DFT results

[r2SCAN] monoclinic Mn4RbO8 (space group C2/m, monoclinic): magnetic moment = 0.00 μB/formula unit
[r2SCAN] orthorhombic Pd3Ca2 (space group Cmce, orthorhombic): magnetic moment per formula unit = 0.00 μB